With r²SCAN, we obtain for BiCd2SbO6 [R3, #146] (at T = 300 K) a 100 × F_cubic/F_harmonic at classical thermal displacements of 16, a percent of heat-carrying phonon scattering due to four-phonon processes of 9 and a coherences' conductivity κ_C as a percentage of total lattice thermal conductivity of 15. With r2SCAN+U, we obtain for Cs2MnF5 [P4/mmm, #123] (at T = 300 K) a 100 × F_cubic/F_harmonic at classical thermal displacements of 22, a percent of heat-carrying phonon scattering due to four-phonon processes of 18 and a coherences' conductivity κ_C as a percentage of total lattice thermal conductivity of 12. With r2SCAN+U, we obtain for lanthanum iron oxide perovskite [Pnma, #62] (at T = 300 K) a 100 × F_cubic/F_harmonic at classical thermal displacements of 14, a percent of heat-carrying phonon scattering due to four-phonon processes of 6 and a coherences' conductivity κ_C as a percentage of total lattice thermal conductivity of 11. With r²SCAN, we obtain for HoCuS2 [Pnma] (at 300 K) a 100 × F_cubic/F_harmonic at classical thermal displacements of 22, a percent of heat-carrying phonon scattering due to four-phonon processes of 18 and a coherences' conductivity κ_C as a percentage of total lattice thermal conductivity of 9. With r²SCAN, we obtain for marcasite-type iron diselenide (at T = 300 K) a 100 × F_cubic/F_harmonic at classical thermal displacements of 11, a percent of heat-carrying phonon scattering due to four-phonon processes of 5 and a coherences' conductivity κ_C as a percentage of total lattice thermal conductivity of 0.00. Calculations on inverse spinel magnesium gallium oxide [P4_122, #91] (at T = 300 K) with r²SCAN yield a 100 × F_cubic/F_harmonic at classical thermal displacements of 15, a percent of heat-carrying phonon scattering due to four-phonon processes of 2 and a coherences' conductivity κ_C as a percentage of total lattice thermal conductivity of 2. Calculations on Ca3Mn2Si4O14 [C2/c, #15] (at T = 600 K) with r2SCAN+U yield a 100 × F_cubic/F_harmonic at classical thermal displacements of 20, a percent of heat-carrying phonon scattering due to four-phonon processes of 27 and a coherences' conductivity κ_C as a percentage of total lattice thermal conductivity of 65. Calculations on Cu2CrS4 [P-42m] (at 600 K) with r2SCAN+rVV10 yield a 100 × F_cubic/F_harmonic at classical thermal displacements of 25, a percent of heat-carrying phonon scattering due to four-phonon processes of 15 and a coherences' conductivity κ_C as a percentage of total lattice thermal conductivity of 5.